Computed values

## HfZrGe2 (space group Pmmn)
DFT (PBE) results
unit cell volume: 153.4 Å³
number of atoms in the cell: 8